Calculations on Ba2CaWO6 (space group I4/m) with r2SCAN meta-GGA yield a highest polar LO phonon frequency of 719 cm-1.
Calculations on C20H14N2 (space group P-1) (at 1 GPa) with rVV10 yield a CBM effective mass of 2.82 m_0.
Calculations on La5Ag4Al (space group P4/mmm) with r2SCAN meta-GGA yield an average volume per atom of 27.8 Å³/atom.
With r2SCAN meta-GGA, we obtain for V_Na⁰ in N2NaTa (space group I-42d) (32 atoms/cell) a mean radial displacement of the defect's first coordination shell (positive outward) of 0.094 angstrom and a maximum atomic displacement in the host lattice of 0.099 angstrom.
Experiment gives unstrained Fe (γ, Fm-3m) an ordered moment of 0.7 μB (for Fe, neutron diffraction). Calculations on A15 Fe (+2.4% (001) biaxial strain) with HSE06 hybrid DFT yield an electronic DOS in a window of about ±0.2 eV centered on the Fermi energy of 0.347 states/eV per atom, a spin polarization P close to the Fermi level of -33.67 %, a maximum spin magnetic moment on a single atom of 3.197 Bohr magnetons, a strain energy per atom of 13.83 meV/atom and an average in-plane stress (tensile positive) of 7.337 GPa.
Calculations on SnTi2W3 (space group Cmmm) with PET-OMat-S (machine-learned potential) yield a lowest zone-center optical phonon frequency (negative if imaginary) of -59.83 cm-1.
Calculations on CaCeH5 (space group I41md) with r2SCAN meta-GGA yield a computed VBM–CBM gap of 0.00 eV.
Calculations on Se vacancy in LiMg2InSe4 (space group Pmn21) (site 4b at 0.25 0.33 0.12) with r2SCAN+rVV10 with HSE06 band edges (remark: further charges may be stable) yield a zero-phonon line for electron capture in charge state +2 of 1.74 eV and a classical energy barrier to non-radiative electron capture by the defect in charge state +2 of 0.04 eV.
Calculations on the (11-20) surface of Bi2TiZr6 (space group P-62m) (Zr-terminated, with 2 Zr beneath and, on the other side, Zr-terminated, with 2 Zr and TiBi2 beneath) with r2SCAN meta-GGA yield a surface energy γ̄ (mean of top and bottom surfaces) of 1.46 J/m^2 and an azimuthally averaged mean surface stress (tensile > 0) of 0.9 N/m.
With HSE06 hybrid DFT, we obtain for Sn_Ga–Zr_Ga in monoclinic Ga2O3 a binding energy E_b for Sn_Ga⁺¹ + Zr_Ga⁺¹ -> (Sn_Ga–Zr_Ga)⁺² (isolated defects minus complex) of -0.41 eV.
Calculations on Br6PbZr (space group C2/m) with r2SCAN+rVV10 yield an electric field gradient V_zz at Pb of 14.2 ×10²¹ V/m², a η of the EFG at Pb of 0.73, an electric field gradient V_zz at Zr of 1.01 ×10²¹ V/m², a η of the EFG at Zr of 0.01, a magnitude of the Zr quadrupole coupling constant of 4.30 MHz and a highest Zr NQR frequency of 1.29 MHz.
With HSE06 hybrid DFT, we obtain for N on O's site in SrO3 (space group Aea2) (site 4a at 0 0 0.47) a (+1/0) donor level above the valence band of 1.29 eV, a (+1/0) donor level below the conduction band of 3.19 eV, a (0/−1) acceptor level above the valence band of 3.25 eV and a (0/−1) acceptor level below the conduction band of 1.23 eV.
With HSE06 hybrid DFT, we obtain for La_Si in a-Si40N40O20 (mean across sites) (remark: this method failed its lab check in oxides; a learned potential made the glass) a (0/−1) acceptor level above the valence band of 0.86 eV and a (0/−1) acceptor level below the conduction band of 3.83 eV.
With r2SCAN+rVV10, we obtain for C11H10ClN3O (space group P-1) an average QTAIM charge of C of 0.21 e, an average QTAIM charge of H of 0.08 e, an average QTAIM charge of O of -1.20 e, an average QTAIM charge of N of -0.55 e and an average QTAIM charge of Cl of -0.24 e.
With r2SCAN meta-GGA, we obtain for CrIr3 (space group Pm-3m) a Cr 3d orbital occupancy per atom of 5.0, an occupied Cr 3d band centre relative to E_F of -2.45 eV, an Ir 5d orbital occupancy per atom of 7.8 and an occupied Ir 5d band centre relative to E_F of -3.73 eV.
Calculations on valence-band holes in Bi2O3 (space group Pbcn) with r2SCAN + SOC yield a largest ratio of power factor to scattering time at 300 K of 12 ×10¹⁰ W/(m K² s) and a largest ratio of power factor to scattering time at 600 K of 22 ×10¹⁰ W/(m K² s).
Calculations on the (11-20) surface of HgSTe3Zn3 (space group P3m1) (8.5 Å thick film) with r2SCAN meta-GGA yield a surface ionisation energy of 5.47 eV.
Calculations on La2O2Se (space group P-3m1) with r2SCAN meta-GGA yield a ΔE_f of -3.40 eV/atom.
Calculations on Hf2RhCu (space group P4/mmm) with r2SCAN meta-GGA yield a width of the hyperbolic region of 0.00 eV and a mean imaginary dielectric constant ε₂ due to interband transitions at wavelengths of 800 to 2500 nm of 27.
Calculations on InO (space group I4/mmm) with r2SCAN+rVV10 yield a density of 6.02 g/cc, an energy relative to the most stable decomposition products of 21 meV/atom and a cohesive energy (E_coh) of 4.29 eV/atom.
Calculations on AlMg2P2Ru5 (space group P4/mbm) with r2SCAN meta-GGA yield a σ_abs/V for a small spherical nanoparticle in water at λ = 400–700 nm of 16 μm²/μm³ and a σ_abs/V for a small spherical nanoparticle in water at λ = 700–1350 nm of 9.1 μm²/μm³.
With r2SCAN meta-GGA, we obtain for MnRh7 (space group Fm-3m) a ΔE_f of -0.13 eV/atom.
With revTPSS, we obtain for O_i in Mg3Si2 (space group P4/mbm) (remark: sensitive to the k-mesh) a binding energy for single-O insertion of 4.20 eV.
Calculations on B3KS5 (space group P1) (+2.4% axial strain in the [010] direction) with DFT (PBEsol) yield a lowest zone-center optical phonon frequency (negative if imaginary) of 66.62 cm-1.